Formula	Theory	Remark	Work of separation W_sep [J/m2]
orthorhombic La₄O₄Se₃(100) with a rhombohedral Ni₃Se₂(101̄1) overlayer	r2SCAN+rVV10	this method failed a lab check: work of separation	0.72